barium indium rhenium oxide (Ba2InReO6) [Fm-3m]
functional: r2SCAN meta-GGA
Ba 5p electron count per atom (filled states): 5.9
centroid of the occupied Ba 5p PDOS (EF = 0): -12.78 eV
In 5s electron count per atom (filled states): 0.5
centroid of the occupied In 5s PDOS (EF = 0): -8.18 eV
In 5p electron count per atom (filled states): 0.7
centroid of the occupied In 5p PDOS (EF = 0): -5.91 eV

ordered Zr2.5Ti0.5Pd2 [P4/mmm]
functional: r2SCAN meta-GGA
Zr 4d electron count per atom (filled states): 3.0
centroid of the occupied Zr 4d PDOS (EF = 0): -2.02 eV
Ti 3d electron count per atom (filled states): 2.8
centroid of the occupied Ti 3d PDOS (EF = 0): -0.96 eV
Pd 4d electron count per atom (filled states): 9.2
centroid of the occupied Pd 4d PDOS (EF = 0): -3.76 eV